Crystal	Space group	Case	Theory	Remark	Result
MoAg3Br6Cl2	C2/m	-	r²SCAN+U+rVV10	-	mean Bader effective charge QB of Ag 0.69 e; mean Bader effective charge QB of Mo 1.56 e; mean Bader effective charge QB of Br -0.44 e; mean Bader effective charge QB of Cl -0.48 e
Ga5AgS8	P-42m	at 600 K	DFT (r2SCAN)	-	median phonon mean free path for heat conduction 10 nm; κ-weighted median phonon speed 2.0 km/s; median relaxation time τ of the heat carriers 4.7 ps
Pd2Ca5(001) surface	C2/c	11.3 Å film	DFT-PBEsol	-	density of electronic states g(E) within roughly 0.2 eV on either side of the Fermi level 0.595 states/eV per atom
C15H22O3	P1	-	r²SCAN+rVV10	-	formation energy relative to the convex hull 113 meV/atom; cohesive energy (E_coh) 4.65 eV atom⁻¹; crystal density 1.27 g cm⁻³
PtFe2O	C2	-	hybrid DFT (HSE06)	-	calculated band gap 0.0 eV
Tb4Ir7Ge6	Im-3m	-	DFT (r2SCAN)	-	Re εr at 633 nm wavelength 22; dielectric loss factor ε″ at 633 nm wavelength 17
YPt3Cu2	P6/mmm	-	DFT (r2SCAN)	-	unscreened intraband plasma energy 4.46 eV; lowest bare plasma energy over all polarisations 4.12 eV; plasmonic quality factor −ε1/ε2 at 633 nm 0.19; solar absorptance of an opaque sample 37 %; luminous transmittance of a 10 nm thick film 20 %; spectral width of the hyperbolic regime 0.00 eV
InPd2O4	I4_1/a	-	DFT (r2SCAN)	-	imaginary part of the dielectric constant due to interband transitions at 3 eV 5.3; imaginary part of the dielectric constant due to interband transitions at 5 eV 4.5
HgNa3F6	R3	-	DFT (r2SCAN)	-	mean Bader effective charge QB of Na 0.91 e; mean Bader effective charge QB of Hg 1.54 e; mean Bader effective charge QB of F -0.71 e
ReMoTiS6	P3m1	at 2 GPa	r²SCAN+rVV10	-	calculated band gap 0.0 eV
TiTl2Br5Cl	I4mm	-	r²SCAN+rVV10	-	mh (∥ ab) 1.4 m_0; mh* along c 0.93 m_0
AlAs0.6875Sb0.3125/Al0.25Ga0.75As0.75Sb0.25 on AlAs0.6875Sb0.3125(001)	-	-	HSE06 with spin–orbit coupling	-	Ec(Al0.25Ga0.75As0.75Sb0.25) - Ec(AlAs0.6875Sb0.3125) -0.184 eV; Ev(AlAs0.6875Sb0.3125) - Ev(Al0.25Ga0.75As0.75Sb0.25) -0.327 eV; calculated band gap Eg of AlAs0.6875Sb0.3125 1.599 eV; calculated band gap Eg of Al0.25Ga0.75As0.75Sb0.25 1.088 eV
delafossite LaCuO2	R-3m	+1.5% biaxial strain in the (11-20) plane	hybrid DFT (HSE06)	-	calculated minimum direct energy gap 4.006 eV; strain energy 4.986 meV/atom; average in-plane stress (tensile positive) 2.911 GPa
GaIrMn	Pnma	-	DFT (r2SCAN)	-	Ga 4p orbital occupancy per atom 2.5; centroid of the occupied Ga 4p PDOS (EF = 0) -4.27 eV
InZn3AgO5	P1	-	DFT (LDA)	doubtful: it includes the strain energy of another functional's geometry	E_form -1.4 eV atom⁻¹
P63/mmc MnBi(10-11) on Cmcm ZrSi2(021)	-	-	r²SCAN+rVV10	-	separation work 1.91 J/m^2; shortest distance across the interface 2.37 angstrom; ΔΦ (MnBi relative to ZrSi2) -1.30 eV
Mo5Ti5Ge3Si3	Cm	-	PBEsol+DMFT	-	largest lasting magnetic moment of any d shell in the paramagnetic regime 0.106 μB; maximum short-time (τ = 0) d-shell moment 1.763 μB
Zn5Au6Mg	Cmmm	-	DFT (r2SCAN)	-	unscreened intraband plasma energy 8.35 eV; lowest bare plasma energy over all polarisations 8.08 eV; plasmonic quality factor −ε1/ε2 at 633 nm 0.82; solar absorptance of an opaque sample 18 %; luminous transmittance of a 10 nm thick film 22 %; spectral width of the hyperbolic regime 0.00 eV
AgYTe2O8	I-4	-	DFT (r2SCAN)	-	electric field gradient Vzz at Ag 0.69 ×10²¹ V/m²; Ag-site field-gradient asymmetry parameter 0.00; electric field gradient Vzz at Y -0.35 ×10²¹ V/m²; Y-site field-gradient asymmetry parameter 0.00
Cs2N2Te	R-3m	-	r²SCAN+rVV10	-	formation energy relative to the convex hull 0.0 meV/atom; cohesive energy (E_coh) 3.54 eV atom⁻¹; crystal density 4.03 g cm⁻³; SOC-corrected formation energy -0.805 eV atom⁻¹
CaBa3	P-6m2	-	DFT-PBEsol	doubtful	mean Fermi velocity ⟨vF⟩ 1.955 10⁵ m/s
LaAg4Al	Cmmm	-	DFT (r2SCAN)	-	stiffness coefficient c44 32.1 GPa; stiffness coefficient c55 37.7 GPa; stiffness coefficient c66 31.0 GPa
MnHfSi	Pnma	-	DFT (r2SCAN)	-	ħω_p 1.15 eV; r.m.s. Fermi speed 1.83 ×10⁵ m/s; ρ0λ product 73.2 ×10⁻¹⁶ Ω m²; min. plasma freq. 0.98 eV; largest principal plasma frequency 1.35 eV; ρ × λ (best axis) 59.9 ×10⁻¹⁶ Ω m²
C20H20Br4I2N4	P-1	-	r²SCAN+rVV10	-	⟨V_Bader⟩(C) 9.8 Å3; ⟨V_Bader⟩(H) 6.5 Å3; ⟨V_Bader⟩(N) 12.6 Å3; ⟨V_Bader⟩(I) 41.0 Å3; ⟨V_Bader⟩(Br) 32.7 Å3
NbPtGa	F-43m	holes	r²SCAN with spin–orbit coupling	The undoped crystal's own electrons and holes change the coefficient by 10 μV/K or more up to 10¹⁸ per cm³ at 600 K and up to 10¹⁹ at 900 K, and the second set's often at heavier doping and lower temperature too. Those values hang on the gap, and on giving electrons and holes the same relaxation time. HSE06 gives these bands a gap of 0.92 eV	thermopower S with 1e+18 carriers/cm³ at 600 K 584 μV K⁻¹; thermopower S with 1e+19 carriers/cm³ at 600 K 438 μV K⁻¹; thermopower S with 1e+20 carriers/cm³ at 600 K 258 μV K⁻¹; thermopower S with 1e+21 carriers/cm³ at 600 K 104 μV K⁻¹
ZrS2Cl2	C2/m	-	r²SCAN+rVV10 shifted to the HSE06 gap	-	calculated optical absorption onset relative to Eg 0.71 eV; E_onset (direct absorption, α = 10/μm) 4.15 eV; absorption coefficient at 589 nm from direct transitions 0.00 per μm; ideal solar cell efficiency for a 0.5 μm thick absorber with direct absorption only 7.1 %
AlNi4Ca2Si3	P-4m2	-	DFT (r2SCAN)	-	stiffness coefficient c11 187 GPa; stiffness coefficient c12 59.3 GPa; stiffness coefficient c13 97.5 GPa; stiffness coefficient c33 162 GPa; stiffness coefficient c44 64.6 GPa; stiffness coefficient c66 43.5 GPa
Ni2CaSi2	I4/mmm	-	DFT (r2SCAN)	-	crystal density 4.70 g cm⁻³; formation energy with respect to competing phases -40 meV/atom; cohesive energy (E_coh) 4.79 eV atom⁻¹; electronic density of states at the Fermi level N(EF) 0.54 per eV per atom
VO5As	P4/n	temperature: 300	HSE06+D3	-	lattice thermal cond. κ_latt ∥ c (T = 300 K, HSE06, Boltzmann eq.) 3.41 W/m·K
fresnoite-type V3Rb2O8	-	-	hybrid DFT (HSE06)	-	calculated band gap 3.0 eV
Al3GaPt4Sr2	P-4m2	-	DFT (r2SCAN)	-	Re εr at 633 nm wavelength -12; dielectric loss factor ε″ at 633 nm wavelength 15
Ca2AlNbO6	P21/c	holes	r²SCAN with spin–orbit coupling	-	thermopower S with 1e+18 carriers/cm³ at 600 K 861 μV K⁻¹; thermopower S with 1e+19 carriers/cm³ at 600 K 663 μV K⁻¹; thermopower S with 1e+20 carriers/cm³ at 600 K 465 μV K⁻¹; thermopower S with 1e+21 carriers/cm³ at 600 K 268 μV K⁻¹